DFT results

r2SCAN+rVV10 gives LiInPaBr6 (space group P-31c) an absolute local spin moment on Pa including SOC of 0.90 Bohr magnetons and a net spin magnetisation including spin-orbit coupling of 0.93 μB per formula unit.
r2SCAN gives Ba2NpVS6 (space group C2/m) an absolute local spin moment on Np including SOC of 2.36 Bohr magnetons, an absolute local spin moment on V including SOC of 1.50 Bohr magnetons and a net spin magnetisation including spin-orbit coupling of 3.88 μB per formula unit.
r2SCAN predicts that CaIrCu (space group Imma) has an absolute local spin moment on Ir including SOC of 0.22 Bohr magnetons and a net spin magnetisation including spin-orbit coupling of 0.22 μB per formula unit.
r2SCAN+rVV10 gives Tl2MnPa2S6 (space group C2/m) an absolute local spin moment on Mn including SOC of 4.38 Bohr magnetons, an absolute local spin moment on Pa including SOC of 0.76 Bohr magnetons and a net spin magnetisation including spin-orbit coupling of 3.16 μB per formula unit.
r2SCAN gives V2Pd6Pt (space group C2/m) an absolute local spin moment on V including SOC of 1.59 Bohr magnetons.
r2SCAN+U predicts that NaCeSn2Br8 (space group P2/m) has an absolute local spin moment on Ce including SOC of 1.00 Bohr magnetons and a net spin magnetisation including spin-orbit coupling of 0.99 μB per formula unit.
r2SCAN predicts that Tl4AgNp3O12 (space group Im-3m) has an absolute local spin moment on Np including SOC of 0.57 Bohr magnetons.
r2SCAN gives RhPtAu2 (space group P4mm) an absolute local spin moment on Rh including SOC of 0.93 Bohr magnetons and an absolute local spin moment on Pt including SOC of 0.34 Bohr magnetons.
r2SCAN+rVV10 gives KPb2PuBr8 (space group P2/m) an absolute local spin moment on Pu including SOC of 4.63 Bohr magnetons and a net spin magnetisation including spin-orbit coupling of 4.85 μB per formula unit.
r2SCAN gives MgTiAu2 (space group Pmmm) an absolute local spin moment on Ti including SOC of 0.75 Bohr magnetons and a net spin magnetisation including spin-orbit coupling of 0.95 μB per formula unit.
r2SCAN+rVV10 predicts that Tl3Y2PuSe6 (space group C2/m) has an absolute local spin moment on Pu including SOC of 4.64 Bohr magnetons and a net spin magnetisation including spin-orbit coupling of 4.86 μB per formula unit.
r2SCAN+U+rVV10 predicts that Ag3MoI2Br6 (space group C2/m) has an absolute local spin moment on Mo including SOC of 2.20 Bohr magnetons, an absolute local spin moment on I including SOC of 0.15 Bohr magnetons and a net spin magnetisation including spin-orbit coupling of 1.74 μB per formula unit.
r2SCAN gives CoPtCuGa (space group F-43m) an absolute local spin moment on Co including SOC of 1.66 Bohr magnetons.
r2SCAN+rVV10 predicts that TlReCl6 (space group C2/c) has an absolute local spin moment on Re including SOC of 1.23 Bohr magnetons and a net spin magnetisation including spin-orbit coupling of 1.94 μB per formula unit.
r2SCAN predicts that K3Cu2HgF9 (space group P-3m1) has an absolute local spin moment on Cu including SOC of 0.76 Bohr magnetons and a net spin magnetisation including spin-orbit coupling of 1.99 μB per formula unit.
r2SCAN+U predicts that SrFePuO6 (space group P-31c) has an absolute local spin moment on Fe including SOC of 3.96 Bohr magnetons, an absolute local spin moment on Pu including SOC of 1.17 Bohr magnetons and a net spin magnetisation including spin-orbit coupling of 5.95 μB per formula unit.
r2SCAN predicts that PuHfH4 (space group P4/mmm) has an absolute local spin moment on Pu including SOC of 4.16 Bohr magnetons.
r2SCAN+rVV10 gives NpSb3S6 (space group P21/m) an absolute local spin moment on Np including SOC of 3.49 Bohr magnetons.
r2SCAN predicts that Sr2CaNpN4 (space group Fmm2) has an absolute local spin moment on Np including SOC of 0.96 Bohr magnetons.
r2SCAN+rVV10 gives Na2TlGdI6 (space group C2) an absolute local spin moment on Gd including SOC of 6.98 Bohr magnetons and a net spin magnetisation including spin-orbit coupling of 6.98 μB per formula unit.
r2SCAN+U predicts that Yb6NpO12 (space group R-3) has an absolute local spin moment on Yb including SOC of 0.84 Bohr magnetons, an absolute local spin moment on Np including SOC of 0.97 Bohr magnetons and a net spin magnetisation including spin-orbit coupling of 6.44 μB per formula unit.
r2SCAN gives NaMgIrO4 (space group Imma) an absolute local spin moment on Ir including SOC of 0.79 Bohr magnetons.
r2SCAN gives Na3AmF6 (space group P21/c) an absolute local spin moment on Am including SOC of 5.18 Bohr magnetons and a net spin magnetisation including spin-orbit coupling of 5.83 μB per formula unit.
r2SCAN predicts that La21V8C12Bi7 (space group Fm-3m) has an absolute local spin moment on V including SOC of 0.39 Bohr magnetons.
r2SCAN gives Sc2TaMn5B2 (space group P4/mbm) an absolute local spin moment on Sc including SOC of 0.31 Bohr magnetons, an absolute local spin moment on Ta including SOC of 0.70 Bohr magnetons, an absolute local spin moment on B including SOC of 0.23 Bohr magnetons and a net spin magnetisation including spin-orbit coupling of 9.62 μB per formula unit.
r2SCAN+rVV10 predicts that Ba3IrPt (space group R-3m) has an absolute local spin moment on Ir including SOC of 0.48 Bohr magnetons and a net spin magnetisation including spin-orbit coupling of 0.62 μB per formula unit.
r2SCAN+U gives Na3LiCuTeO6 (space group C2) an absolute local spin moment on Cu including SOC of 0.70 Bohr magnetons and a net spin magnetisation including spin-orbit coupling of 1.00 μB per formula unit.
r2SCAN+U+rVV10 predicts that TlCrBr4 (space group C2/c) has an absolute local spin moment on Cr including SOC of 2.88 Bohr magnetons and a net spin magnetisation including spin-orbit coupling of 3.00 μB per formula unit.
r2SCAN+U predicts that Sr2NpMoO6 (space group P21/c) has an absolute local spin moment on Np including SOC of 1.83 Bohr magnetons, an absolute local spin moment on Mo including SOC of 1.67 Bohr magnetons and a net spin magnetisation including spin-orbit coupling of 4.88 μB per formula unit.
r2SCAN+U+rVV10 gives CdI2-type VI2 an absolute local spin moment on V including SOC of 2.69 Bohr magnetons.
r2SCAN+U gives NiNpSn2O8 (space group Cmmm) an absolute local spin moment on Ni including SOC of 1.72 Bohr magnetons and an absolute local spin moment on Np including SOC of 0.95 Bohr magnetons.
r2SCAN+rVV10 predicts that Cs3U2NpSe9 (space group P-3m1) has an absolute local spin moment on U including SOC of 0.98 Bohr magnetons, an absolute local spin moment on Np including SOC of 2.79 Bohr magnetons, an absolute local spin moment on Se including SOC of 0.13 Bohr magnetons and a net spin magnetisation including spin-orbit coupling of 3.76 μB per formula unit.